DFT results

| Formula | Space group | Theory | Result |
|---|---|---|---|
| C8H11N5O3 | P-1 | r2SCAN+rVV10 | unit cell volume (Z = 2) 459.0 Å³; volume per atom 8.500 Å³ |
| MgLa2SiO6 | R-3 | r2SCAN+D3(BJ) | unit-cell volume (hexagonal axes, Z = 3) 328.1 Å³ |
| ordered CaZn0.5Hg0.5As | Cm | DFT (PBEsol) | cell volume V 282.2 Å³; number of atoms in the cell 12 |
| ordered Hf0.2Ti0.8Zn | P4/mmm | r2SCAN meta-GGA | cell volume (10 atoms) 157.1 Å³ |
| Mg4GaSb | R-3m | DFT (PBEsol) | unit-cell volume (hexagonal axes) 430.9 Å³; number of atoms in the cell 18 |
| potassium iodide | Fm-3m | PET-OMAD-S (machine-learned potential) | unit cell volume 343.9 Å³; number of formula units Z 4 |
| VRuGe | P-6m2 | HSE12s | volume of the unit cell (Z = 1) 40.75 Å³ |
| silicon carbide | P3m1 | PET-OMat-S (machine-learned potential) | conventional cell volume 130.5 Å³; number of atoms in the cell 12 |
| LiBaSb | P63/mmc | DFT (PBE) | unit-cell volume 192.7 Å³; number of formula units Z 2 |
| CaAgSb | Pnma | DFT (PBEsol) | volume of the unit cell 287.6 Å³; number of formula units Z 4 |
| ordered In0.5Al0.5Sb | F-43m | DFT (PBEsol) | volume of the unit cell 2034 Å³; number of atoms in the cell 64 |
| TiPtSi | Pnma | r2SCAN meta-GGA | unit cell volume (Z = 4) 177.3 Å³; volume per atom 14.77 Å³ |
| Mg4GaPb | Fd-3m | r2SCAN meta-GGA | cell volume 2340 Å³; number of atoms in the cell 96 |
| Zn2VO3(PO4) | Cm | r2SCAN meta-GGA | volume of the conventional unit cell (Z = 2) 249.0 Å³ |
| palladium(II) selenide | P6_3/mmc | r2SCAN meta-GGA | volume of the conventional unit cell (Z = 2) 73.65 Å³; volume per atom 18.41 Å³ |
| ordered ZnS0.1Se0.8Te0.1 | Cm | PET-MAD-S 1.6 (machine-learned potential) | volume of the unit cell (40 atoms) 917.4 Å³ |